According to r2SCAN+rVV10, Ba2Pd4GeBi3 (P-4m2) has an unscreened Drude plasma frequency ħω_p of 4.23 eV, an unscreened plasma energy (minimum over polarisation directions) of 2.30 eV, a lowest plasmon energy ħω_pl of 10.88 eV, a quasi-static Q_LSPR (−ε_1/ε_2) at 633 nm of 0.76, a solar energy absorption of an opaque layer of 41 % and a daylight transmission at 10 nm thickness of 55 %.

According to DFT (r2SCAN), PuGa₆ (P4/nbm, #125) has an unscreened Drude plasma frequency ħω_p of 3.00 eV, an unscreened plasma energy (minimum over polarisation directions) of 2.05 eV, a lowest plasmon energy ħω_pl of 13.87 eV, a solar energy absorption of an opaque layer of 38 %, a daylight transmission at 10 nm thickness of 14 % and a width of the hyperbolic frequency range of 0.00 eV.

According to DFT (r2SCAN), BiInNbO6 (P42nm) has an unscreened Drude plasma frequency ħω_p of 2.26 eV, an unscreened plasma energy (minimum over polarisation directions) of 0.85 eV, a lowest plasmon energy ħω_pl of 1.19 eV, a width of the transparency window above the plasmon of 0.42 eV, a solar energy absorption of an opaque layer of 74 % and a daylight transmission at 10 nm thickness of 67 %.

According to DFT (r2SCAN), MgAu4ZnAl2 (R-3m) has an unscreened Drude plasma frequency ħω_p of 8.07 eV, an unscreened plasma energy (minimum over polarisation directions) of 8.01 eV, a lowest plasmon energy ħω_pl of 12.10 eV, a quasi-static Q_LSPR (−ε_1/ε_2) at 633 nm of 0.87, a solar energy absorption of an opaque layer of 19 % and a daylight transmission at 10 nm thickness of 15 %.

According to DFT (r2SCAN), ScZnGa₆ (Cmmm, #65) has an unscreened Drude plasma frequency ħω_p of 6.44 eV, an unscreened plasma energy (minimum over polarisation directions) of 5.89 eV, a lowest plasmon energy ħω_pl of 14.00 eV, a quasi-static Q_LSPR (−ε_1/ε_2) at 633 nm of 0.86, a solar energy absorption of an opaque layer of 21 % and a daylight transmission at 10 nm thickness of 11 %.

At the DFT (r2SCAN) level, CaCu3Se3 (R-3) shows an unscreened Drude plasma frequency ħω_p of 2.31 eV, an unscreened plasma energy (minimum over polarisation directions) of 1.83 eV, a lowest plasmon energy ħω_pl of 1.48 eV, a width of the transparency window above the plasmon of 0.41 eV, a solar energy absorption of an opaque layer of 69 % and a daylight transmission at 10 nm thickness of 86 %.

At the DFT (r2SCAN) level, NdMg₅Ni (Cmcm, #63) shows an unscreened Drude plasma frequency ħω_p of 3.46 eV, an unscreened plasma energy (minimum over polarisation directions) of 2.42 eV, a lowest plasmon energy ħω_pl of 11.75 eV, a quasi-static Q_LSPR (−ε_1/ε_2) at 633 nm of 0.55, a solar energy absorption of an opaque layer of 30 % and a daylight transmission at 10 nm thickness of 21 %.

At the DFT (r2SCAN) level, Cu3Au-type ZrIr₃ shows an unscreened Drude plasma frequency ħω_p of 6.25 eV, a lowest plasmon energy ħω_pl of 13.76 eV, a solar energy absorption of an opaque layer of 40 %, a daylight transmission at 10 nm thickness of 23 % and a mean imaginary part of the interband dielectric function from 800 to 2500 nm of 37.

At the DFT (r2SCAN) level, Y2Mg3Al2 (Cmmm) shows an unscreened Drude plasma frequency ħω_p of 3.53 eV, an unscreened plasma energy (minimum over polarisation directions) of 2.57 eV, a lowest plasmon energy ħω_pl of 13.00 eV, a quasi-static Q_LSPR (−ε_1/ε_2) at 633 nm of 0.57, a solar energy absorption of an opaque layer of 33 % and a daylight transmission at 10 nm thickness of 24 %.

According to DFT (r2SCAN), Y₄As₃P (Cmmm, #65) has an unscreened Drude plasma frequency ħω_p of 1.67 eV, a lowest plasmon energy ħω_pl of 10.87 eV, a solar energy absorption of an opaque layer of 63 %, a daylight transmission at 10 nm thickness of 41 %, a width of the hyperbolic frequency range of 0.00 eV and a mean imaginary part of the interband dielectric function from 800 to 2500 nm of 5.9.

At the DFT (r2SCAN) level, La2ZrNi9 (R-3m) shows an unscreened Drude plasma frequency ħω_p of 2.52 eV, a lowest plasmon energy ħω_pl of 11.02 eV, a quasi-static Q_LSPR (−ε_1/ε_2) at 633 nm of 0.17, a solar energy absorption of an opaque layer of 38 %, a daylight transmission at 10 nm thickness of 20 % and a width of the hyperbolic frequency range of 0.00 eV.

According to DFT (r2SCAN), La₂Ir₄CuGe₃ (P4̄m2, #115) has an unscreened Drude plasma frequency ħω_p of 3.24 eV, an unscreened plasma energy (minimum over polarisation directions) of 2.03 eV, a lowest plasmon energy ħω_pl of 15.15 eV, a solar energy absorption of an opaque layer of 46 %, a daylight transmission at 10 nm thickness of 24 % and a width of the hyperbolic frequency range of 0.00 eV.

At the DFT (r2SCAN) level, LaCu₂GaAl (P4/nmm, #129) shows an unscreened Drude plasma frequency ħω_p of 4.80 eV, an unscreened plasma energy (minimum over polarisation directions) of 4.04 eV, a lowest plasmon energy ħω_pl of 13.23 eV, a quasi-static Q_LSPR (−ε_1/ε_2) at 633 nm of 0.39, a solar energy absorption of an opaque layer of 36 % and a daylight transmission at 10 nm thickness of 33 %.

According to DFT (r2SCAN), froodite (PdBi₂) has an unscreened Drude plasma frequency ħω_p of 4.82 eV, an unscreened plasma energy (minimum over polarisation directions) of 4.13 eV, a lowest plasmon energy ħω_pl of 15.27 eV, a quasi-static Q_LSPR (−ε_1/ε_2) at 633 nm of 0.29, a solar energy absorption of an opaque layer of 33 % and a daylight transmission at 10 nm thickness of 16 %.

According to DFT (r2SCAN), SrTiPd₂ (P4/mmm, #123) has an unscreened Drude plasma frequency ħω_p of 3.80 eV, an unscreened plasma energy (minimum over polarisation directions) of 2.58 eV, a lowest plasmon energy ħω_pl of 10.45 eV, a quasi-static Q_LSPR (−ε_1/ε_2) at 633 nm of 0.49, a solar energy absorption of an opaque layer of 43 % and a daylight transmission at 10 nm thickness of 38 %.

At the DFT (r2SCAN) level, C14 TaV₂ shows an unscreened Drude plasma frequency ħω_p of 2.57 eV, an unscreened plasma energy (minimum over polarisation directions) of 2.40 eV, a lowest plasmon energy ħω_pl of 9.80 eV, a solar energy absorption of an opaque layer of 38 %, a daylight transmission at 10 nm thickness of 10 % and a width of the hyperbolic frequency range of 0.00 eV.

According to DFT (r2SCAN), dinickel boride (Fm3̄m, #225) has an unscreened Drude plasma frequency ħω_p of 6.28 eV, a lowest plasmon energy ħω_pl of 8.59 eV, a quasi-static Q_LSPR (−ε_1/ε_2) at 633 nm of 0.51, a solar energy absorption of an opaque layer of 38 %, a daylight transmission at 10 nm thickness of 29 % and a mean imaginary part of the interband dielectric function from 800 to 2500 nm of 21.

According to DFT (r2SCAN), Ca₃MgZn (Cmcm, #63) has an unscreened Drude plasma frequency ħω_p of 4.47 eV, an unscreened plasma energy (minimum over polarisation directions) of 4.09 eV, a lowest plasmon energy ħω_pl of 10.20 eV, a quasi-static Q_LSPR (−ε_1/ε_2) at 633 nm of 1.8, a solar energy absorption of an opaque layer of 30 % and a daylight transmission at 10 nm thickness of 60 %.

According to DFT (r2SCAN), B2 nitinol (Pm3̄m, #221) has an unscreened Drude plasma frequency ħω_p of 5.93 eV, a lowest plasmon energy ħω_pl of 1.81 eV, a width of the transparency window above the plasmon of 0.00 eV, a solar energy absorption of an opaque layer of 41 %, a daylight transmission at 10 nm thickness of 38 % and a mean imaginary part of the interband dielectric function from 800 to 2500 nm of 25.

According to DFT (r2SCAN), MgAg₆Ga₂ (C2/m, #12) has an unscreened Drude plasma frequency ħω_p of 7.31 eV, an unscreened plasma energy (minimum over polarisation directions) of 7.05 eV, a lowest plasmon energy ħω_pl of 9.15 eV, a quasi-static Q_LSPR (−ε_1/ε_2) at 633 nm of 1.1, a solar energy absorption of an opaque layer of 21 % and a daylight transmission at 10 nm thickness of 28 %.

According to DFT (r2SCAN), MoMnCo₂ (P4/mmm, #123) has an unscreened Drude plasma frequency ħω_p of 4.50 eV, an unscreened plasma energy (minimum over polarisation directions) of 4.24 eV, a lowest plasmon energy ħω_pl of 9.81 eV, a solar energy absorption of an opaque layer of 42 %, a daylight transmission at 10 nm thickness of 14 % and a width of the hyperbolic frequency range of 0.00 eV.

At the DFT (r2SCAN) level, La₃Ru₂Si₄ (C2/m, #12) shows an unscreened Drude plasma frequency ħω_p of 2.69 eV, an unscreened plasma energy (minimum over polarisation directions) of 2.04 eV, a lowest plasmon energy ħω_pl of 14.73 eV, a solar energy absorption of an opaque layer of 49 %, a daylight transmission at 10 nm thickness of 31 % and a width of the hyperbolic frequency range of 0.00 eV.

According to DFT (r2SCAN), cobalt distannide (C2/m, #12) has an unscreened Drude plasma frequency ħω_p of 3.83 eV, an unscreened plasma energy (minimum over polarisation directions) of 2.93 eV, a lowest plasmon energy ħω_pl of 14.58 eV, a solar energy absorption of an opaque layer of 43 %, a daylight transmission at 10 nm thickness of 22 % and a width of the hyperbolic frequency range of 0.00 eV.

According to DFT (r2SCAN), Y₂AgAu (P4/mmm, #123) has an unscreened Drude plasma frequency ħω_p of 5.00 eV, an unscreened plasma energy (minimum over polarisation directions) of 4.86 eV, a lowest plasmon energy ħω_pl of 11.71 eV, a quasi-static Q_LSPR (−ε_1/ε_2) at 633 nm of 0.65, a solar energy absorption of an opaque layer of 38 % and a daylight transmission at 10 nm thickness of 55 %.

At the DFT (r2SCAN) level, CaPt2Al4 (Pnma) shows an unscreened Drude plasma frequency ħω_p of 4.26 eV, an unscreened plasma energy (minimum over polarisation directions) of 2.22 eV, a lowest plasmon energy ħω_pl of 16.09 eV, a quasi-static Q_LSPR (−ε_1/ε_2) at 633 nm of 1.1, a solar energy absorption of an opaque layer of 32 % and a daylight transmission at 10 nm thickness of 40 %.

At the DFT (r2SCAN) level, Sc₃Rh₂Cu (P4/mmm, #123) shows an unscreened Drude plasma frequency ħω_p of 5.04 eV, an unscreened plasma energy (minimum over polarisation directions) of 4.77 eV, a lowest plasmon energy ħω_pl of 11.56 eV, a quasi-static Q_LSPR (−ε_1/ε_2) at 633 nm of 0.61, a solar energy absorption of an opaque layer of 41 % and a daylight transmission at 10 nm thickness of 48 %.

According to DFT (r2SCAN), Mg2NiCuGa4 (Amm2) has an unscreened Drude plasma frequency ħω_p of 5.79 eV, an unscreened plasma energy (minimum over polarisation directions) of 5.12 eV, a lowest plasmon energy ħω_pl of 14.48 eV, a quasi-static Q_LSPR (−ε_1/ε_2) at 633 nm of 0.08, a solar energy absorption of an opaque layer of 34 % and a daylight transmission at 10 nm thickness of 16 %.

According to DFT (r2SCAN), BaCu₄Zn₉ (I4/mcm, #140) has an unscreened Drude plasma frequency ħω_p of 4.24 eV, an unscreened plasma energy (minimum over polarisation directions) of 3.98 eV, a lowest plasmon energy ħω_pl of 11.42 eV, a quasi-static Q_LSPR (−ε_1/ε_2) at 633 nm of 0.33, a solar energy absorption of an opaque layer of 32 % and a daylight transmission at 10 nm thickness of 21 %.

At the DFT (r2SCAN) level, L12-ordered CoPt₃ shows an unscreened Drude plasma frequency ħω_p of 6.50 eV, a quasi-static Q_LSPR (−ε_1/ε_2) at 633 nm of 0.33, a solar energy absorption of an opaque layer of 29 %, a daylight transmission at 10 nm thickness of 14 % and a mean imaginary part of the interband dielectric function from 800 to 2500 nm of 49.

At the DFT (r2SCAN) level, ThCr₂B₆ (Immm, #71) shows an unscreened Drude plasma frequency ħω_p of 3.45 eV, an unscreened plasma energy (minimum over polarisation directions) of 3.04 eV, a lowest plasmon energy ħω_pl of 10.47 eV, a quasi-static Q_LSPR (−ε_1/ε_2) at 633 nm of 0.13, a solar energy absorption of an opaque layer of 41 % and a daylight transmission at 10 nm thickness of 26 %.

According to DFT (r2SCAN), HfZrMoAu (P4mm) has an unscreened Drude plasma frequency ħω_p of 4.77 eV, a lowest plasmon energy ħω_pl of 13.39 eV, a solar energy absorption of an opaque layer of 43 %, a daylight transmission at 10 nm thickness of 23 %, a width of the hyperbolic frequency range of 0.00 eV and a mean imaginary part of the interband dielectric function from 800 to 2500 nm of 33.

According to DFT (r2SCAN), Mg12In3Bi (P4/mmm) has an unscreened Drude plasma frequency ħω_p of 6.63 eV, an unscreened plasma energy (minimum over polarisation directions) of 5.78 eV, a lowest plasmon energy ħω_pl of 11.58 eV, a quasi-static Q_LSPR (−ε_1/ε_2) at 633 nm of 1.2, a solar energy absorption of an opaque layer of 20 % and a daylight transmission at 10 nm thickness of 17 %.